Calculated properties

Compound  Space group  System  Theory  Remark  Result  expt.
Yb₂Pd₂In  P4/mbm  neutral Pd vacancy, 40 atoms per supercell  MVS  -  average DOS within approximately ±0.4 eV of the Fermi level 0.434 states/eV per atom  -
LaPd₄P₂  P4₂/mnm  neutral interstitial Pd, 28 atoms per supercell  DFT-HSE06  -  average DOS within approximately ±0.4 eV of the Fermi level 0.373 states/eV per atom  -
CO₂ (carbon dioxide)  Pnma  under an applied pressure of 1.5 GPa  DD-RSH-CAM  -  theoretical band-gap energy 12.14 eV  -
Ba₃Ir₄Ge₁₆  I4/mmm  -  DFT-r2SCAN  -  DOS at the Fermi level 0.48 per eV per atom  -
CaNiGe  P4/nmm  -  DFT-r2SCAN  -  formation enthalpy -0.56 eV atom⁻¹  -
LaPd2Zn4  P42/mnm  -  DFT-r2SCAN  -  bare plasma frequency ωpl 4.54 eV; r.m.s. Fermi speed 6.20 ×10⁵ m/s; λ × ρ0 15.8 ×10⁻¹⁶ Ω m²; minimum unscreened plasma frequency 3.98 eV; ħω_p (max) 5.48 eV; resistivity–mean free path product along the best axis 11.1 ×10⁻¹⁶ Ω m²  -
Sr₅Si₂P₆  Pbam  for T = 300 K  r2SCAN+rVV10  -  50% thermal conductivity accumulation frequency at 100 nm grain size 74 cm-1; 90% thermal conductivity accumulation frequency at 100 nm grain size 203 cm-1  -
ZnBeTe2  Pna21  (010) surface  DFT-r2SCAN  -  surface energy 0.32 J m-2  -
Sr6YAl(BO3)6  R-3  -  DFT-r2SCAN  -  phonon free energy Fph(50 K) 90 meV per atom; phonon free energy Fph(100 K) 88 meV per atom; phonon free energy Fph(200 K) 80 meV per atom; phonon free energy Fph(298 K) 64 meV per atom; phonon free energy Fph(600 K) -14 meV per atom; phonon free energy Fph(1000 K) -170 meV per atom  -
YGa₂(0001) on MgO(100)  -  -  r2SCAN+rVV10  -  shortest interfacial contact distance 2.48 Å; interface dipole Δ 2.74 eV  -
Mg₃MnN₃  P6₃/mmc  -  DFT-r2SCAN  -  Néel temperature TN 75 K; T_MFA 116 K; Curie–Weiss temperature -168 K; magnon bandwidth W 38 meV; maximum magnon propagation speed 16 km/s  -
NaZr₂B₅  R-3m  -  r2SCAN+rVV10  -  magnetic moment per atom 0.00 μB per atom  -
C₂₈H₃₀N₄O₁₄S₂  P-1  -  r2SCAN+rVV10  -  ⟨q_Bader⟩(C) 0.30 e; ⟨q_Bader⟩(H) 0.29 e; ⟨q_Bader⟩(O) -1.31 e; ⟨q_Bader⟩(N) -1.34 e; ⟨q_Bader⟩(S) 3.39 e  -
Ta₃W₄C₃  P4/nmm  -  DFT-r2SCAN  -  V/N 13.1 Å³ per atom  -
PbBe₂(BO₃)₂  P-1  -  DFT-r2SCAN  -  E_above_hull 61 meV per atom; energy of cohesion 6.10 eV atom⁻¹; ρ 4.92 g/cm3; DFT+SOC formation energy -2.443 eV atom⁻¹  -
SrGa2Se2S2  Cccm  electrons  r2SCAN+SOC  -  Seebeck coefficient S at T = 900 K and doping concentration 1e+18 cm⁻³ -573 uV/K; Seebeck coefficient S at T = 900 K and doping concentration 1e+19 cm⁻³ -378 uV/K; Seebeck coefficient S at T = 900 K and doping concentration 1e+20 cm⁻³ -205 uV/K; Seebeck coefficient S at T = 900 K and doping concentration 1e+21 cm⁻³ -86 uV/K  -
Ba₂IF₃  P-3m1  -  r2SCAN shifted to the HSE06 gap  -  RI (long-wavelength limit) 1.76; high-frequency dielectric constant 3.11; refractive index at 589 nm 1.79; long-wavelength refractive-index anisotropy 0.024; birefringence at 589 nm 0.025; reciprocal dispersive power 37  -
In₀.₇₅Ga₀.₂₅As₀.₁₈₇₅P₀.₈₁₂₅/In₀.₅Al₀.₅As₀.₆₈₇₅P₀.₃₁₂₅ heterostructure (substrate: In₀.₆₂₅Al₀.₃₇₅As(001))  -  -  HSE06+SOC  -  CBM of In₀.₅Al₀.₅As₀.₆₈₇₅P₀.₃₁₂₅ relative to In₀.₇₅Ga₀.₂₅As₀.₁₈₇₅P₀.₈₁₂₅ 0.373 eV; VBM of In₀.₇₅Ga₀.₂₅As₀.₁₈₇₅P₀.₈₁₂₅ relative to In₀.₅Al₀.₅As₀.₆₈₇₅P₀.₃₁₂₅ 0.0699 eV; theoretical bandgap of In₀.₇₅Ga₀.₂₅As₀.₁₈₇₅P₀.₈₁₂₅ 1.10 eV; theoretical bandgap of In₀.₅Al₀.₅As₀.₆₈₇₅P₀.₃₁₂₅ 1.55 eV  -
LaReO₄(CO₃)  P2₁  (1 0 1) facet  r2SCAN+rVV10  -  surface energy 0.46 J m-2  -
ScZr₁₂Al₃  P4/mmm  neutral Zr vacancy (site 5 of 5), 32-site supercell, all Δμ = 0 relative to the elemental phases  r2SCAN+rVV10  -  E_f 2.47 eV  -
CaMg₅  Cmmm  -  DFT-r2SCAN  -  formation enthalpy -0.01 eV atom⁻¹  -
ZnSi₂₂P₆H₆  R-3  -  DFT-r2SCAN  -  magnetic moment per atom 0.00 μB per atom  -
ZnGaAl₂  P6₃/mmc  -  DFT-r2SCAN  -  L* (CIELAB colour) 96; CIE a* 0.00; color parameter b* 0.00; CIELAB chroma 0.00  -
Cu₃CrS₄  P-43m  -  DFT-r2SCAN  -  ρ 3.95 g/cm3; energy relative to the most stable decomposition products 48 meV per atom; energy of cohesion 3.86 eV atom⁻¹; DOS at the Fermi level 0.29 per eV per atom  -
Na2LiInSb2  Ibam  -  r2SCAN+rVV10  -  formation enthalpy -0.54 eV atom⁻¹  -
CuCoGeS₄  Imma  -  DFT-r2SCAN  -  E_above_hull 0.0 meV per atom; energy of cohesion 3.95 eV atom⁻¹; ρ 4.70 g/cm3  -
Mn6CoRh  P4/mmm  -  r2SCAN+SOC  -  orbital moment of Co for c-axis magnetisation 0.048 μ_B; orbital moment of Rh for c-axis magnetisation 0.019 μ_B; orbital magnetic moment of cobalt with spins along the a axis 0.048 μ_B  -
RbCrUO6(OH)·H2O  P21/c  -  DFT-r2SCAN  -  cv at 298 K 0.466 J/g·K  -
CuNb₃O₈  P2₁/c  interstitial Nb, under the most favorable growth conditions for the defect  r2SCAN with HSE06 band edges  -  E_f(q = +1, EF = E_VBM) 5.82 eV; E_f(q = 0, EF = E_VBM) 7.16 eV; E_f(q = -1, EF = E_VBM) 8.55 eV  -
MnAu  Pm-3m  -  DFT-PBEsol  doubtful: the cell's symmetry or starting geometry may have kept it from a lower structure  ρ 13.55 g/cm3; average nearest-neighbour interatomic distance 2.717 Å; unit-cell parameter a 3.137 Å; average distance from the Au site to its 12 nearest neighbors 2.857 Å  a = 3.255 Å (β, CsCl type)
BaCo₃Cu₂  P6/mmm  -  MACE-MPA-0 (machine-learned potential)  -  softest optical mode frequency at q = 0 (negative if unstable) 25.60 cm-1  -
Y3Cu3Sb4  I-43d  at 600 K  DFT-r2SCAN  -  lattice thermal conductivity 1.3 W/(m·K); kL (no isotope scattering) 1.3 W/(m·K); lattice contribution to the thermal conductivity with 100 nm grains 1.1 W/(m·K); lattice thermal diffusivity 0.69 mm²/s; heat capacity at constant volume (Cv) 1.87 MJ/(m³ K); heat-capacity-weighted anharmonic linewidth-to-frequency ratio in percent 2.4  -